GdNaS$_2$ (gadolinium sodium sulfide) (R$\bar{3}$m) by PBEsol (remark: other calculations of this phase find no net moment) => magnetic moment 7.0 μB/formula unit
BaMgTa$_2$O$_6$ (barium magnesium tantalum oxide) (R3) by r²SCAN (remark: the magnetic order is undecided) => total magnetic moment 0.81 μB/formula unit
MoIn$_3$Al$_8$Sb$_{12}$ (molybdenum indium aluminum antimonide) (P1) by r²SCANh (remark: the magnetic order is undecided) => total magnetic moment per formula unit 0.00 μB
Ce3Cu4Ge4 (Immm) by r²SCAN (remark: the magnetic order is undecided) => net moment 0.00 μB/formula unit
Mn$_2$PbSn$_2$O$_8$ (manganese lead tin oxide) (C2) by PBE+U (remark: another spin order may be lower) => magnetic moment 4.00 μB per formula unit
potassium uranium bromide K₅UBr₈ (I-4) by r²SCAN+U => total spin moment per formula unit 3.00 μB
La$_2$Fe$_5$Ge$_2$ (lanthanum iron germanide) (R$\bar{3}$m) by r²SCAN => magnetic moment 4.12 μB/formula unit
α-WSnO$_4$ by r²SCAN+rVV10 => net moment 0.00 μB per formula unit
BaCu3Mn4O12 (Im-3) by r²SCAN (remark: other calculations of this phase find no net moment) => net moment per formula unit 15.0 μB
Ag$_5$Cl$_2$F$_5$ (P$\bar{1}$) by r²SCAN => total spin moment 0.03 μB/formula unit
Hf-Zr-Mn compound Hf$_3$ZrMn$_2$ (P4/mmm) by r²SCAN => net magnetic moment 0.00 μB per formula unit
KAuO$_2$ (potassium gold oxide) (C2/c) by r²SCAN => magnetic moment 0.00 μB/formula unit
Co-Pd-Ni compound Co$_4$PdNi$_2$ (Cm) by r²SCAN (remark: another spin order may be lower) => total spin moment 9.15 μB per formula unit
NaCoO$_2$ (sodium cobalt oxide) (Pmmn) by mBJ (remark: another spin order may be lower) => total spin moment 2.0 μB/formula unit
Mg$_2$Na$_2$OS$_2$ (I4/mmm) by r²SCAN+rVV10 => total magnetic moment 0.00 μB per formula unit
KFeO2 (P212121) by r²SCAN+U => magnetic moment per formula unit 0.00 μB
GeSi$_2$O$_6$ (P4$_3$2$_1$2) by r²SCAN => total spin moment 0.00 μB/formula unit
Co3Al (Pm-3m) by RPBE => net moment 3.78 μB/formula unit
CsNaSe$_2$ (cesium sodium selenide) (Pmc2$_1$) by r²SCAN+rVV10 => magnetic moment 0.00 μB per formula unit
HgTiO$_3$ (mercury titanium oxide) (P2$_1$/c) by r²SCAN => total spin moment per formula unit 0.00 μB
Dy-Fe-Al compound DyFeAl$_4$ (P2$_1$/m) by r²SCAN (remark: 4f moments left out) => net moment per formula unit 0.00 μB
Ba-Sr-Ca compound Ba$_2$Sr$_2$Ca$_{15}$ (R$\bar{3}$m) by r²SCAN => total spin moment 0.80 μB per formula unit
FeGa2O4 (Imma) by r²SCAN+U => magnetic moment 0.00 μB per formula unit
LiHg$_2$GaSe$_4$ (lithium mercury gallium selenide) (I$\bar{4}$2m) by HSE06+D3 => net moment 0.00 μB/formula unit